First-principles data

1. Ca3Al2Ge3O12 garnet(110) surface: DFT (r2SCAN) (remark: may be polar) surface energy 1.97 J/m²
2. a-ZrO2-BaO (molar ratio 86:14): r2SCAN+rVV10 (remark: a learned potential made the glass) electronic dielectric constant 4.37, static dielectric constant 21.8
3. Ba3SrNb2O9 [P-3m1, No. 164]: DFT (r2SCAN) gap slope with pressure 4.1 meV/GPa, calculated gap slope with log volume -0.38 eV, calculated least direct gap slope with log volume -1.01 eV, hydrostatic bulk modulus 92.6 GPa
4. LiZnCdGaSe4 [I-4, No. 82]: DFT (r2SCAN) volume 24.5 Å³ per atom